Within r²SCAN, OsMoB4 (space group Pmm2, no. 25) is found to have a volume per atom of 9.2 Å^3/atom.